yavapaiite-type BaO₈P₂Sn by r2SCAN+SOC -> r2SCAN gap with the coupling 4.80 eV; vs lab value: optical gap 3.65 eV (UV absorption edge, UV-Vis absorption)
RbKZrO3 (space group C2/c) by r2SCAN+SOC -> r2SCAN gap with the coupling 4.07 eV
C14H14Br2O2Se (space group P-1) by r2SCAN+SOC -> r2SCAN gap with the coupling 2.31 eV
orthorhombic ILaO₉V₂ (space group Pbcm, orthorhombic) by r2SCAN+SOC -> r2SCAN gap with the coupling 2.83 eV
monoclinic In₂P₄Sr₃ (space group C2/c, monoclinic) by r2SCAN+SOC -> r2SCAN gap with the coupling 1.50 eV
monoclinic Cs₂O₁₉Si₈Zn₂ (space group C2, monoclinic) by r2SCAN+SOC -> r2SCAN gap with the coupling 5.03 eV
trigonal Br₄I₃Ta₃Te (space group P3m1, trigonal) by r2SCAN+SOC -> r2SCAN gap with the coupling 0.86 eV
C17H18ClNO (space group P-1) by r2SCAN+SOC -> r2SCAN gap with the coupling 3.37 eV